First-principles data

Calculations on Li2WF6 in P312, #149 with DFT (PBEsol) yield an energy relative to the P-31m order with 67% unlike pairs of 35.57 meV/atom.
With r2SCAN+U shifted to the HSE06 gap, we obtain for TbCr3(BO3)4 in R32 a refractive index at long wavelengths of 1.88, an electronic permittivity of 3.55, a refractive index at 589 nm of 1.91, a birefringence at long wavelengths of 0.074, a birefringence at 589 nm of 0.079 and a Abbe number of 42.